Task: estimate the DFT-r2SCAN result for B2Ba2O6Sr in R-3m.
Answer: calculated Eg (direct) 4.17 eV

Task: estimate the DFT-HSE06 result for lithium strontium nitride (LiSrN) in Pnma.
Answer: calculated Eg (direct) 1.66 eV and calculated energy gap including spin-orbit interaction 1.63 eV

Task: estimate the DFT-HSE06 result for calcium titanium nitride (CaTi4N6) in Cmcm.
Answer: calculated Eg (direct) 1.46 eV and calculated energy gap including spin-orbit interaction 1.09 eV

Task: estimate the DFT-HSE06 result for silver bismuth tin selenide (AgBiSnSe4) in Imma.
Answer: calculated Eg (direct) 0.73 eV, calculated energy gap including spin-orbit interaction 0.17 eV and calculated smallest direct gap including spin–orbit coupling (SOC) 0.72 eV

Task: estimate the DFT-HSE06 result for strontium magnesium palladium oxide (Sr3MgPdO6) in R-3c.
Answer: calculated Eg (direct) 4.04 eV and calculated energy gap including spin-orbit interaction 3.99 eV

Task: estimate the DFT-HSE06 result for palladium titanium oxide (Pd3TiO8) in Pm.
Answer: calculated Eg (direct) 2.53 eV

Q: What does DFT-HSE06 give for Ba9As4S15 in R3m?
A: The calculated Eg (direct) is 2.92 eV and the calculated energy gap including spin-orbit interaction is 2.74 eV.

Task: estimate the DFT-HSE06 result for BaCaFeF7 in P21/c.
Answer: calculated Eg (direct) 5.25 eV